Simulation summary

With r²SCAN, we obtain for amorphous Mg2Ta2O7 on monolayer WS2 (remark: a learned potential made the glass; this method failed its lab check) an insulator density of 5.993 g/cm³ and an insulator's optical permittivity of 3.487.

With r²SCAN+rVV10, we obtain for InPSe2S2 [C2] an elastic constant (C46) of -1.0 GPa.

With r²SCAN, we obtain for Ca4Pd2Ga3 [C2/m] an energy of formation of -0.59 eV per atom.

Calculations on V_{S}× (next to 3 Zr) in Zr3NbS8 [R-3m] (24-atom cell) with GFN1-xTB (tight binding) yield a density of states within about 0.4 eV of the Fermi level of 1.002 states/eV per atom.